Simulation summary

We ran PET-OMAD-S (machine-learned potential) on CHfMoO (P3m1) and found that its C<sub>44</sub> is 60.60 GPa, its isotropic Poisson ratio (VRH) is 0.321, its longitudinal wave velocity of the polycrystalline aggregate is 5.759 km s⁻¹, its S-wave velocity of the polycrystalline material is 2.955 km s⁻¹ and its elastic-constant Debye temperature T<sub>D</sub> is 441.2 K. We ran DFT-PBEsol on MoSi2-type Al<sub>2</sub>Os and found that its C<sub>44</sub> is 194.7 GPa, its isotropic Poisson ratio (VRH) is 0.202, its longitudinal wave velocity of the polycrystalline aggregate is 6.409 km s⁻¹, its S-wave velocity of the polycrystalline material is 3.915 km s⁻¹ and its elastic-constant Debye temperature T<sub>D</sub> is 536.8 K.